DFT results

r2SCAN with HSE06 band edges gives clinopyroxene ZnSiO3 [C2/c] (remark: only lower bounds) an n-type Fermi-level limit below the conduction band edge of 0.71 eV.